Computed values

We ran r²SCAN on the Y-Mg-Ga compound YMgGa₆ (space group P4/mmm) and found that its L* is 91, its CIE 1976 a* coordinate is 0.00, its b* value is 0.00 and its CIELAB chroma C* is 0.00.

We ran AM05 on the (010) surface of ScNiP (space group Pnma) (3.7 Å film) and found that its E_vac − EF is 3.12 eV.

We ran HSE on the Mn-Fe-Al compound MnFeAl₂ (space group P4/mmm) (+2% biaxial strain in the (100) plane, other dimensions held) and found that its lowest optical-branch frequency at the BZ center (negative for an imaginary mode) is 137.7 1/cm.

We ran r²SCAN+rVV10 on Gd₃CI₃ (space group P2₁/m) and found that its DOS effective mass md* of the conduction band is 2.7 m_0, its CB effective density of states at 300 K is 1.1e+20 cm⁻³, its ΔE to next CB (same spin) is 0.38 eV, its mh* is 0.64 m_0, its hole density-of-states effective mass is 4.2 m_0 and its NV (300 K) is 2.2e+20 cm⁻³.

When sodium barium oxide (NaBa₃O₂) (space group Cmcm) is calculated with r²SCAN+rVV10, the minimum Ba–O interatomic distance is 2.41 angstrom and the minimum Na–Ba interatomic distance is 4.31 angstrom.

When Ta(100)/MgO(100) is calculated with r²SCAN+rVV10 with HSE06 band edges (remark: this method failed a lab check: a barrier's change between two metals on one substrate), the φBn is 1.90 eV and the φBp is 4.80 eV.

We ran r²SCAN on lithium yttrium osmium oxide (Li₄YOsO₆) (space group C2) and found that its Néel temperature is 12 K, its mean-field ordering temperature is 19 K, its paramagnetic Curie temperature θp is -29 K, its width of the magnon spectrum is 3.8 meV, its fastest spin-wave speed is 2.4 km/s and its magnon velocity (minimum) is 0.90 km/s.

We ran r²SCAN on Ti2Nb3Zn2 (space group C2/m) and found that its size of the Zn NMR quadrupolar coupling CQ is 11.0 MHz and its maximum zinc nuclear quadrupole resonance (NQR) frequency is 3.12 MHz.

We ran r²SCAN+SOC on PbCu(HF₂)F₄ (space group P-1) and found that its energy separation of the spin-split valence bands is 0.00 meV, its α (VB spin splitting) is 0.00 eV Å, its conduction-band spin splitting Δc is 0.00 meV and its conduction-band spin-splitting coefficient α is 0.00 eV Å.

When CsRbHfBr4I2 (space group Cm) is calculated with GGA-PBEsol, the volume is 37.1 Å³ per atom.

We ran r²SCAN on colusite Cu₁₃Ge₃WS₁₆ and found that its phonon contribution to the Helmholtz free energy (T = 50 K) is 38 meV/atom, its phonon contribution to the Helmholtz free energy (T = 100 K) is 35 meV/atom, its phonon contribution to the Helmholtz free energy (T = 200 K) is 18 meV/atom, its phonon contribution to the Helmholtz free energy (T = 298 K) is -9 meV/atom, its phonon contribution to the Helmholtz free energy (T = 600 K) is -133 meV/atom and its phonon contribution to the Helmholtz free energy (T = 1000 K) is -356 meV/atom.

We ran r²SCAN on NbNiSi2 (space group P4/nmm) and found that its bare plasma frequency ωpl is 2.62 eV, its vF,rms is 3.22 ×10⁵ m/s, its product of electrical resistivity ρ and carrier mean free path λ is 25.4 ×10⁻¹⁶ Ω m², its lowest free-carrier plasma energy is 1.57 eV, its maximum plasma frequency is 3.01 eV and its ρλ along the most favorable axis is 20.4 ×10⁻¹⁶ Ω m².

We ran r²SCAN+rVV10 on thallium yttrium zirconium selenide (Tl₂Y₂ZrSe₆) (space group C2/m) and found that its formation energy relative to the convex hull is 18 meV/atom, its cohesion energy is 4.81 eV atom⁻¹, its calculated density is 5.89 g/cc and its ΔEf with SOC is -1.551 eV atom⁻¹.

When a S_P center in Cu₄SiP₈ (space group I4₁/a) (site 16f at 0.09 0.14 0.37) is calculated with r²SCAN with HSE06 band edges, the number of unpaired electrons in the +1 charge state is 0.00, the number of unpaired electrons in the 0 charge state is 1 and the number of unpaired electrons in the -1 charge state is 0.00.

We ran r²SCAN on Ca₂ZnAsP (space group Cmc2₁) and found that its position of the strongest infrared absorption band is 280 1/cm, its highest infrared intensity among the vibrational modes is 471 km/mol, its IR intensity summed over all modes is 2201 km/mol and its maximum polar LO phonon wavenumber is 331 1/cm.

When manganese palladium germanide (MnPd₆Ge) (space group P4/mmm) is calculated with r²SCAN, the Im ε_inter at ħω = 0.5 eV is 68, the Im ε_inter at ħω = 0.75 eV is 52, the Im ε_inter at ħω = 1 eV is 38, the Im ε_inter at ħω = 1.25 eV is 30, the Im ε_inter at ħω = 1.5 eV is 27 and the Im ε_inter at ħω = 2 eV is 26.

We ran r²SCAN+rVV10 on yttrium copper telluride (Y₄CuTe₃) (space group Cmmm) and found that its wavelength of the dip in R(λ) is 510 nm and its dip reflectance is 23 %.

When cesium beryllium neptunium chloride (CsBe₂NpCl₈) (space group R-3) is calculated with r²SCAN+rVV10, the volume is 25.9 Å³ per atom.

When CaNiIn4 (space group Cmcm) is calculated with GGA-PBEsol, the shear modulus is 32 GPa and the E is 83 GPa.

When Mn4Zn5Ga2 (space group P2/m) is calculated with r²SCAN, the formation energy from the elements is -0.09 eV atom⁻¹.

When Hf3Ga2Al4 (space group C2/m) is calculated with r²SCAN, the ρλ product along the least favorable axis is 34.8 ×10⁻¹⁶ Ω m².

When HfTa2NbC4 (space group P4/mmm) is calculated with SevenNet-l3i5 (machine-learned potential), the volume is 11.6 Å³ per atom.

When barium lanthanum indium antimonide (Ba₂LaIn₂Sb₄) (space group C2/m) is calculated with r²SCAN+rVV10, the computed energy gap is 0.00 eV.

We ran r²SCAN on aluminogermanate sodalite Li₄Al₃Ge₃O₁₂Cl and found that its maximum oxygen nuclear quadrupole resonance (NQR) frequency is 1.55 MHz and its Cl-site Vzz is 0.00 ×10²¹ V/m².

We ran rev-vdW-DF2 on SnGe₃Se₃Te (space group Pm) and found that its lowest optical-branch frequency at the BZ center (negative for an imaginary mode) is 30.15 1/cm.

We ran HSE on a (101)-oriented surface of MgBeSi₂P₄ (space group I-4) (terminated by P over Be, from the bulk band edges) and found that its surface IP is 6.34 eV.

We ran r²SCAN on Eu₃(BO₃)₂ (space group C2/c) (at 600 K) and found that its 50% thermal conductivity accumulation frequency is 45 1/cm and its 90% thermal conductivity accumulation frequency is 126 1/cm.

When LaRuPtGe2 (space group P4/nmm) is calculated with r²SCAN, the La 5d PDOS at EF (states/eV/La atom) is 0.46, the La 4f PDOS at EF (states/eV/La atom) is 0.086, the Ru 4d PDOS at EF (states/eV/Ru atom) is 0.42, the Pt 5d PDOS at EF (states/eV/Pt atom) is 0.24, the Ge 4s PDOS at EF (states/eV/Ge atom) is 0.057 and the Ge 4p PDOS at EF (states/eV/Ge atom) is 0.33.

When electrons in SmVO4 (space group I41/amd) is calculated with HSE, the thermopower S with 1e+18 carriers/cm³ at 300 K is -502 μV K⁻¹, the thermopower S with 1e+19 carriers/cm³ at 300 K is -306 μV K⁻¹, the thermopower S with 1e+20 carriers/cm³ at 300 K is -130 μV K⁻¹ and the thermopower S with 1e+21 carriers/cm³ at 300 K is -34 μV K⁻¹.

When a neutral Cᵢ center in barium silver nitride (Ba₆AgN) (space group R-3) (32-atom cell, from the pure elements) is calculated with GAM (remark: doubtful: it includes the strain energy of another functional's geometry), the ΔEf is -0.11 eV.

We ran PET-OMat-S (machine-learned potential) on the Ni-Sn-Pb compound Ni₃Sn₂Pb (space group R32) and found that its formation energy from the elements is -0.13 eV atom⁻¹.

When holes in RuSbP (space group Pmn2₁) is calculated with HSE06+SOC, the thermopower S with 1e+18 carriers/cm³ at 900 K is 72 μV K⁻¹, the thermopower S with 1e+19 carriers/cm³ at 900 K is 393 μV K⁻¹, the thermopower S with 1e+20 carriers/cm³ at 900 K is 310 μV K⁻¹ and the thermopower S with 1e+21 carriers/cm³ at 900 K is 164 μV K⁻¹.